First-principles data

C8H6Cl2O4 (Pnma), Cl vacancy
functional: r2SCAN+rVV10 with HSE06 band edges
no. of unpaired e⁻ (charge 0): 1

rhombohedral ordered LiTa₀.₁₂₅Nb₀.₈₇₅O₃ (R3, no. 146), manganese substituting for lithium (Mn_Li), Wyckoff position 3a (0, 0, 0.5)
functional: r2SCAN with HSE06 band edges
remark: further charges may be stable
no. of unpaired e⁻ (charge +5): 1
no. of unpaired e⁻ (charge +3): 3
no. of unpaired e⁻ (charge +2): 4
no. of unpaired e⁻ (charge +1): 5
no. of unpaired e⁻ (charge 0): 4